DFT results

With perturbation theory (r2SCAN), we obtain for osmium disilicide (Cmce) (temperature: 900, bands: hse06, carriers: electrons, doping: 19) an electronic permittivity, as AMSET was given it of 15.4.